When rhombohedral BiAlO3 [R3c] is calculated with MACE-MPA-0 (machine-learned potential), the unit cell volume (hexagonal axes) is 348.5 Å³ and the number of atoms in the cell is 30. We ran r2SCAN+rVV10 on BeICl [Pna21] and found that its conventional cell volume (Z = 4) is 322.2 Å³. When monoclinic Mo$_{4}$S$_{7}$Se [Cm] is calculated with optPBE-vdW, the volume of the conventional unit cell is 459.7 Å³, the number of formula units Z is 2 and the volume per atom is 19.15 Å³. We ran SevenNet-l3i5 (machine-learned potential) on tetragonal ordered Ba$_{0.5}$Sr$_{0.5}$HfO$_{3}$ [P4/mmm] and found that its unit cell volume is 145.2 Å³, its number of atoms in the cell is 10 and its volume per atom is 14.52 Å³. We ran HSE06+D3 on C6H5FN2 [P-1] and found that its unit cell volume (Z = 2) is 290.7 Å³. We ran HSE06 on orthorhombic SrSnTa$_{2}$O$_{7}$ [Ima2] and found that its unit cell volume (44 atoms) is 599.7 Å³. When rhombohedral In$_{7}$Te$_{10}$ [R32] is calculated with MACE-MPA-0 (machine-learned potential), the cell volume (hexagonal axes) is 4032 Å³ and the number of formula units Z is 6. We ran r2SCAN on monoclinic BiCdO$_{2}$Cl [P2$_{1}$/m] and found that its cell volume is 190.3 Å³ and its number of atoms in the cell is 10. When Nb2B [R3m] is calculated with MACE-MPA-0 (machine-learned potential), the unit cell volume (hexagonal axes) is 261.7 Å³ and the number of formula units Z is 6. When tetragonal In$_{3}$AuBi$_{4}$ [I$\bar{4}$2m] is calculated with HSE06, the volume of the unit cell (Z = 2) is 590.0 Å³. We ran PBE on orthorhombic SmMnB$_{3}$Si [Pbam] and found that its conventional cell volume is 279.8 Å³, its number of formula units Z is 4 and its volume per atom is 11.66 Å³. We ran PBEsol on CdHg4S5 [P3m1] and found that its cell volume V is 508.0 Å³, its number of formula units Z is 2 and its volume per atom is 25.40 Å³. When triclinic YSbF$_{8}$ [P$\bar{1}$] is calculated with r2SCAN+rVV10, the volume of the conventional unit cell is 126.6 Å³ and the number of atoms in the cell is 10. When cubic Pd$_{3}$ThSe$_{4}$ [Pm$\bar{3}$n] is calculated with r2SCAN, the volume of the unit cell (16 atoms) is 349.4 Å³. When monoclinic Pd$_{5}$PtTe$_{4}$ [C2] is calculated with PBEsol, the cell volume V is 415.6 Å³ and the number of formula units Z is 2. We ran PBEsol on Ti3RuCd2 [P4/mmm] and found that its volume of the unit cell (Z = 1) is 100.6 Å³. When tetragonal C$_{16}$H$_{24}$AgKN$_{4}$O$_{12}$ [I4/m] is calculated with r2SCAN+rVV10, the volume of the unit cell is 1053 Å³, the number of atoms in the cell is 116 and the volume per atom is 9.080 Å³. We ran PBEsol on L21 ScAu$_{2}$Al and found that its unit cell volume is 275.7 Å³ and its number of atoms in the cell is 16. We ran r2SCAN on orthorhombic MgGaAl [Pnma] and found that its volume of the conventional unit cell is 219.4 Å³ and its number of atoms in the cell is 12. When rhombohedral HfSn$_{2}$Se$_{3}$S$_{3}$ [R3] is calculated with rev-vdW-DF2, the unit cell volume (hexagonal axes) is 668.6 Å³ and the number of formula units Z is 3. We ran r2SCAN on tetragonal YAg$_{8}$ [I4/mmm] and found that its conventional cell volume (Z = 2) is 335.0 Å³ and its volume per atom is 18.61 Å³. When rhombohedral In$_{3}$Se$_{2}$ [R$\bar{3}$m] is calculated with r2SCAN+rVV10, the unit-cell volume (hexagonal axes) is 395.2 Å³ and the number of atoms in the cell is 15. When orthorhombic Pt$_{5}$Ru [Cmmm] is calculated with PBEsol, the cell volume V is 176.7 Å³ and the number of atoms in the cell is 12. We ran PBE on rhombohedral InBAsSb [R3m] and found that its unit cell volume (hexagonal axes, 12 atoms) is 264.8 Å³ and its volume per atom is 22.06 Å³.